Computed values

formula, symmetry, system, theory, remark, result
Sc3Se4, C2/m, (101) surface, DFT-r2SCAN, -, work function φ 3.8 eV
La2SiO5 (lanthanum oxyorthosilicate), C2/c, "(10-1) surface, terminated by half a layer of O over O", DFT-r2SCAN, -, surface energy per unit area 0.9 J m-2
TlGdAgTe3, Cmcm, -, r2SCAN+rVV10, -, Tl 6s projected DOS at the Fermi level (states/eV per Tl atom) 0.18; Tl 6p projected DOS at the Fermi level (states/eV per Tl atom) 0.045; Ag 4d projected DOS at the Fermi level (states/eV per Ag atom) 0.20; Gd 5d projected DOS at the Fermi level (states/eV per Gd atom) 0.18; Gd 4f projected DOS at the Fermi level (states/eV per Gd atom) 0.064; Te 5s projected DOS at the Fermi level (states/eV per Te atom) 0.006
BaMg5Cu2, Immm, -, DFT-r2SCAN, -, Drude plasma frequency 4.97 eV; rms Fermi velocity ⟨v_F²⟩^(1/2) 5.60 ×10⁵ m/s; figure of merit ρ0λ 12.9 ×10⁻¹⁶ Ω m²; lowest Drude plasma frequency 4.50 eV; highest plasma frequency ωp in any direction 5.80 eV; resistivity scaling figure of merit ρλ for the best axis 9.38 ×10⁻¹⁶ Ω m²
RaFe2Bi2, I4/mmm, on the lattice of RaMn2Bi2, DFT-PBEsol, -, DOS within ~0.2 eV of EF 1.353 states/eV per atom; degree of spin polarisation around EF -62.36 %; max. atomic spin moment ms 2.730 Bohr magnetons; orbital magnetic moment of the most magnetic element 0.195 Bohr magnetons
SrZnSbF, P4/nmm, -, DFT-r2SCAN, -, "r2SCAN-BTE phonon thermal conductivity at 300 K, maximised over all directions 3.16 W/(m·K)"
Co2Ru5, Cmcm, -, DFT-r2SCAN, the magnetic order is undecided, magnetization M 0.6 μB per atom
CaZrPbO5, P-1, -, MN15-L, -, calculated lowest direct bandgap 2.401 eV